First-principles data

* Rb3TlO3 [C2/m]: r²SCAN average electron effective mass 0.49 m_e
* silicon-hydrogen glass (57 at.% Si and 43 at.% H, mass density 1.873 g cm⁻³): r2SCAN+rVV10 (remark: a learned potential made the glass; this method failed its lab check; its conductivities tend to be low) κAF(300 K) 0.463 W/m·K, thermal diffusivity at 300 K 0.269 mm²/s
* Cs4Ni3F10 [Cmce]: r2SCAN+U E above hull 0.0 meV per atom, ρ 4.89 g/cm^3
* HfTaSi [Pnma]: r²SCAN atomic volume 17.5 Å³/atom
* Cs2UO2Br4 [C2/m]: BEEF-vdW bulk modulus B0 11 GPa
* Ca2NbN3 [Cmc21], at 300 K: r²SCAN κL 17 W/m·K, isotope-pure lattice thermal conductivity (LTC) 17 W/m·K, lattice thermal conductivity of a polycrystal with 100 nm grains 9.4 W/m·K, lattice thermal diffusivity 8.4 mm²/s, CV 1.97 MJ/(m³ K), heat-capacity-weighted relative anharmonic linewidth (% of phonon frequency) 1.2
* Cu2GeSe3 [Cc], interstitial Ge, in the growth that favours it most: r2SCAN with HSE06 band edges (remark: further charges may be stable) formation energy ΔEf with the Fermi level at the center of the bandgap 1.99 eV
* ErIrGa [Pnma], (001)-oriented surface, Er termination above Ir: r²SCAN work function Φ 3.09 eV
* NaHoS2 [R-3m], at 300 K: r²SCAN phonon frequency below which 50% of the heat is carried for a grain size of 100 nm 78 cm-1, phonon frequency below which 90% of the heat is carried for a grain size of 100 nm 158 cm-1
* rock-salt GeTe: revPBE+D3 unit cell dimension a 5.881 Å [lab value: a = 6 Å (cubic rock-salt)]
* Cu2B2S3Se [C2], +1% biaxial strain in the (001) plane: r²SCAN lowest zone-centre optic mode frequency (negative when imaginary) 91.64 cm-1, average high-frequency dielectric constant 8.055, n∞ (orientational average) 2.838
* La4CoSn2 [P21/m]: r²SCAN minimum lanthanum–cobalt bond distance d_min 2.46 Å, minimum cobalt–tin bond distance d_min 2.56 Å, minimum lanthanum–tin bond distance d_min 3.38 Å
* Sr4Te3I2 [C2/m]: r2SCAN+rVV10 E above hull 50 meV per atom, cohesive energy 3.98 eV per atom, ρ 4.42 g/cm^3, ΔHf (incl. SOC) -1.946 eV per atom
* Ca6Ga2N [Fm-3m]: r²SCAN rms electron group velocity at EF 4.04 ×10⁵ m/s
* InSb2Te4 [R-3m], neutral V(In) defect, In-rich: r2SCAN+rVV10 formation energy of the unrelaxed defect 0.66 eV
* CdIrCl6 [C2]: r²SCAN width of the magnon spectrum 144 meV
* TlInP2S7 [C2]: r2SCAN+rVV10 formation energy -0.46 eV per atom
* Y8C3N [R-3m]: r2SCAN+rVV10 monolayer thickness t (top to bottom atomic plane) 2.74 Å, monolayer strain on release from the crystal -0.8 %, layer-to-layer distance in the crystal 6.06 Å, minimum interatomic separation between neighbouring layers 3.94 Å
* GaTe [R-3m]: TPSS calculated electronic band gap 0.26 eV [lab value: GaTe (C2/m): band gap = 1.66 eV (298 K)]
* SrYMn2O6 [Pmn21]: HSE06 calculated energy gap for one spin direction 4.58 eV
* Tb3Co11B4 [P6/mmm], (10-11)-oriented surface, TbCo3B termination above Co: r²SCAN work function Φ 3.63 eV
* La4Ni3RuSi4 [P-4m2]: r²SCAN worst-axis resistivity scaling figure of merit ρ0 × λ 51.3 ×10⁻¹⁶ Ω m², current spin polarization -3 %
* BaNiC2 [Amm2], at 600 K: r²SCAN median heat-carrier MFP 22 nm, median heat-carrier speed 2.7 km/s, median phonon scattering time for heat-carrying modes 7.9 ps
* Sr2Hf3O8 [C2/m], Cl on O's site, site 4i at 0.4 0 0.54: r2SCAN with HSE06 band edges (remark: further charges may be stable) (+/0) CTL above the VBM 5.14 eV, (+/0) CTL below the CBM 0.81 eV